First-principles data

| formula | symmetry | system | theory | remark | result | measured |
|---|---|---|---|---|---|---|
| Ta3AlC2 | P63/mmc | dilute Cu solute | r2SCAN | it replaces Al | E_sol at the solubility limit 1.04 eV; ΔV on adding the solute -0.4 Å³ per solute atom | - |
| IrCa3 | Pnma | - | r2SCAN | - | ρ 4.51 g cm⁻³; formation energy with respect to competing phases -10 meV atom⁻¹; crystal binding energy relative to isolated atoms 3.67 eV/atom; density of states at the Fermi level 0.43 per eV per atom | - |
| ZrY2CaO6 | R3 | Ca monovacancy (VCa) | HSE06 | - | E_c − ε(3+/2+) 5.18 eV; ε(2+/1+) − E_v 1.20 eV; E_c − ε(2+/1+) 5.03 eV; ε(1−/2−) − E_v 1.43 eV; E_c − ε(1−/2−) 4.80 eV | - |
| MnBiFrCl6 | P312 | - | r2SCAN+U+rVV10 | - | hole eff. mass (ab plane) 11 m_0; m*_h,∥c 13 m_0 | - |
| NiCsI3(11-20) surface | P6_3/mmc | I termination above CsNiI, from the bulk band edges | HSE06 | - | surface electron affinity χ 3.67 eV | - |
| cubic CdTe (110) contacted by cubic Pt (110) | - | - | r2SCAN+rVV10 with HSE06 band edges | this method failed a lab check: a barrier's change between two metals on one substrate | φ_Bn 0.326 eV; φ_Bp 0.965 eV | Pt on CdTe: Schottky barrier for electrons = 0.76 eV (298 K, vacuum-cleaved surface, capacitance intercept), Schottky barrier for holes = 1.03 eV |
| SnCs2P2Se6 | P2_1/c | - | r2SCAN+rVV10 | - | hole effective mass at 3° from the c* axis 2.9 m_0; b-axis hole effective mass 6.3 m_0; hole band mass in a direction inclined at 3° to [100] 15 m_0 | - |
| PdLa4Ge | Pmmn | - | r2SCAN | - | energy width ΔE of the hyperbolic window 0.00 eV; avg. Im ε_inter for λ from 800 to 2500 nm 45 | - |
| ZrPtGe | P21/m | - | PBEsol | - | Debye characteristic temperature from elastic data 244.0 K | - |
| FePO4·H2O | C2/c | - | r2SCAN+U | without LO-TO splitting | highest optical phonon frequency at Γ 2918 cm^-1 | - |
| GaNaFr2Cl6 | Fm-3m | - | HSE06 | - | computed band gap E_g 4.23 eV | - |
| GaAgMgY | F-43m | - | r2SCAN | - | intraband plasma frequency 5.34 eV; RMS Fermi velocity 8.56 ×10⁵ m/s; ρ_0λ product 14.8 ×10⁻¹⁶ Ω m² | - |
| Ga3Al2P5 | C2 | Si substituting for P (site 3 of 3), 1 in 15 | HSE06 | doubtful: the run may have ended in a false, metastable or unconverged electronic or spin state | substitution energy 2.69 eV | - |
| Pd5Ge | C2/m | - | r2SCAN | - | interband ε_2 at 3 eV 11; interband ε_2 at 5 eV 5.7 | - |
| RbGa(SeO4)2 | P-3 | - | r2SCAN | - | cell volume per atom 15.2 Å³ per atom | - |
| Ga3InN4 | Pmm2 | 8 GPa | r2SCAN | - | unit-cell edge length a 3.217 Å; lattice parameter b 6.480 Å; cell parameter along the c axis 4.564 Å; ρ 6.634 g cm⁻³; mean NN distance 1.949 Å; shortest Ga–neighbor distance in the first coordination shell 1.919 Å | - |
| L12 MnNi3 | Pm-3m | - | r2SCAN | - | maximum on-site magnetic moment 3.54 Bohr magnetons; volume magnetization μ_0M 1.45 T; absolute spin polarisation at the Fermi level 30 %; energetic preference for ferromagnetism over the lowest-lying alternative ordering 92 meV per magnetic atom | ordered moment = 3.2 μB (for Mn, ordered alloy), saturation magnetisation = 1.09 T (Cu3Au(L1_2) type, ordered, extrapolated to 0 K, highest reported value) |
| Ru18Fe2Ti9B8 | P4/mbm | - | r2SCAN | - | electric field gradient (EFG) V_zz at iron nuclei 1.68 ×10²¹ V/m²; asymmetry parameter of the electric field gradient at Fe 0.72 | - |
| MnHf2 | I4/mmm | with the lattice vectors of Ta2Mn | HSEsol+SOC | - | computed band gap E_g 0.00 eV | - |
| LiMoPO | Pmma | +2.4% biaxial strain in the (100) plane, other dimensions held | PBEsol | - | density of states within about 0.2 eV of the Fermi energy 0.639 states/eV per atom; E_strain 8.343 meV atom⁻¹; mean biaxial stress (tension positive) 3.951 GPa | - |
| VTiO4 | C2 | - | r2SCAN+U | - | ΔH_f -2.86 eV/atom | - |
| CoSc2Si2 | C2/m | - | r2SCAN | - | bulk modulus B_0 121 GPa | - |
| 4H-SiC–Mg0.8Nd0.2O1.1 interface | - | - | dielectric-dependent PBE0 | a learned potential made the glass; 4f levels left out | computed energy gap of the insulator 5.48 eV | - |
| Rb2HfI2Cl4 | I4/mmm | - | r2SCAN+rVV10 | - | electric field gradient (EFG) V_zz at chlorine nuclei 4.46 ×10²¹ V/m²; asymmetry parameter of the electric field gradient at Cl 0.17; unsigned quadrupole coupling constant (QCC) of Cl 8.81 MHz; maximum chlorine nuclear quadrupole resonance (NQR) frequency 4.43 MHz | - |